{"compound": "GeIrSr2", "space_group": "Amm2", "method": "r2SCAN", "CIE 1976 lightness": 76, "redness (a*)": 4, "CIELAB b* (+ yellow, − blue)": -1, "CIE 1976 a,b chroma": 4}
{"compound": "La2LiP3Rh4", "space_group": "P-4m2", "method": "r2SCAN", "CIE 1976 lightness": 72, "redness (a*)": 1, "CIELAB b* (+ yellow, − blue)": -1, "CIE 1976 a,b chroma": 1}
{"compound": "As2RhSc2", "space_group": "P63/mmc", "method": "r2SCAN", "CIE 1976 lightness": 72, "redness (a*)": 1, "CIELAB b* (+ yellow, − blue)": -5, "CIE 1976 a,b chroma": 5}
{"compound": "Ti5Si", "space_group": "P-62m", "method": "r2SCAN", "CIE 1976 lightness": 80, "redness (a*)": 0.00, "CIELAB b* (+ yellow, − blue)": 0.00, "CIE 1976 a,b chroma": 0.00}
{"compound": "Al8Y3Zr", "space_group": "R3m", "method": "r2SCAN", "CIE 1976 lightness": 83, "redness (a*)": -1, "CIELAB b* (+ yellow, − blue)": 5, "CIE 1976 a,b chroma": 5}
{"compound": "AmOI", "space_group": "P4/nmm", "method": "r²SCAN+rVV10", "CIE 1976 lightness": 45, "redness (a*)": 1, "CIELAB b* (+ yellow, − blue)": -4, "CIE 1976 a,b chroma": 4}
{"compound": "IrRh2", "space_group": "Immm", "method": "r2SCAN", "CIE 1976 lightness": 92, "redness (a*)": -1, "CIELAB b* (+ yellow, − blue)": 2, "CIE 1976 a,b chroma": 3}
{"compound": "EuPb2S3", "space_group": "P-3m1", "method": "r²SCAN+rVV10", "CIE 1976 lightness": 60, "redness (a*)": 1, "CIELAB b* (+ yellow, − blue)": -8, "CIE 1976 a,b chroma": 8}
{"compound": "AgRh2Y5", "space_group": "I4/mcm", "method": "r2SCAN", "CIE 1976 lightness": 78, "redness (a*)": 1, "CIELAB b* (+ yellow, − blue)": 4, "CIE 1976 a,b chroma": 4}
{"compound": "WFe2Be", "space_group": "Fm-3m", "method": "r2SCAN", "CIE 1976 lightness": 78, "redness (a*)": 0.00, "CIELAB b* (+ yellow, − blue)": 2, "CIE 1976 a,b chroma": 2}
{"compound": "Y2MgHfN", "space_group": "P4/mmm", "method": "r2SCAN", "CIE 1976 lightness": 73, "redness (a*)": 2, "CIELAB b* (+ yellow, − blue)": -2, "CIE 1976 a,b chroma": 3}
{"compound": "GaIn4Mg3", "space_group": "I4/mmm", "method": "r2SCAN", "CIE 1976 lightness": 95, "redness (a*)": 0.00, "CIELAB b* (+ yellow, − blue)": 0.00, "CIE 1976 a,b chroma": 0.00}
{"compound": "Ge2Ni", "space_group": "Cmce", "method": "r2SCAN", "CIE 1976 lightness": 80, "redness (a*)": -2, "CIELAB b* (+ yellow, − blue)": 0.00, "CIE 1976 a,b chroma": 2}
{"compound": "SrNi4SbAs2", "space_group": "P4/mmm", "method": "r2SCAN", "CIE 1976 lightness": 76, "redness (a*)": 4, "CIELAB b* (+ yellow, − blue)": 12, "CIE 1976 a,b chroma": 13}
{"compound": "In4RhSc5", "space_group": "P4/mmm", "method": "r2SCAN", "CIE 1976 lightness": 74, "redness (a*)": 0.00, "CIELAB b* (+ yellow, − blue)": 0.00, "CIE 1976 a,b chroma": 0.00}
{"compound": "Ir6Zn5Zr", "space_group": "Cmmm", "method": "r2SCAN", "CIE 1976 lightness": 74, "redness (a*)": 0.00, "CIELAB b* (+ yellow, − blue)": 0.00, "CIE 1976 a,b chroma": 0.00}
{"compound": "ordered Sr0.5Ca0.5MgSn", "space_group": "P3m1", "method": "r2SCAN", "CIE 1976 lightness": 81, "redness (a*)": 0.00, "CIELAB b* (+ yellow, − blue)": 3, "CIE 1976 a,b chroma": 3}
{"compound": "ordered Ba0.5Ca0.5Pt", "space_group": "P-6m2", "method": "r2SCAN", "CIE 1976 lightness": 62, "redness (a*)": 8, "CIELAB b* (+ yellow, − blue)": -7, "CIE 1976 a,b chroma": 10}
{"compound": "La4Pd3Ge", "space_group": "Pmm2", "method": "r2SCAN", "CIE 1976 lightness": 75, "redness (a*)": 0.00, "CIELAB b* (+ yellow, − blue)": 6, "CIE 1976 a,b chroma": 6}
{"compound": "Pd2PtRh", "space_group": "P4/mmm", "method": "r2SCAN", "CIE 1976 lightness": 89, "redness (a*)": 0.00, "CIELAB b* (+ yellow, − blue)": 4, "CIE 1976 a,b chroma": 4}
{"compound": "PtCu2Au8", "space_group": "C2/m", "method": "r2SCAN", "CIE 1976 lightness": 81, "redness (a*)": 1, "CIELAB b* (+ yellow, − blue)": 6, "CIE 1976 a,b chroma": 6}
{"compound": "InSe2Sn", "space_group": "I4mm", "method": "r²SCAN+rVV10", "CIE 1976 lightness": 72, "redness (a*)": 0.00, "CIELAB b* (+ yellow, − blue)": -12, "CIE 1976 a,b chroma": 12}
{"compound": "La2Ir4Ga3Ge", "space_group": "P-4m2", "method": "r2SCAN", "CIE 1976 lightness": 78, "redness (a*)": 2, "CIELAB b* (+ yellow, − blue)": 1, "CIE 1976 a,b chroma": 3}
{"compound": "Co2GaTi", "space_group": "P4/mmm", "method": "r2SCAN", "CIE 1976 lightness": 79, "redness (a*)": -4, "CIELAB b* (+ yellow, − blue)": 0.00, "CIE 1976 a,b chroma": 4}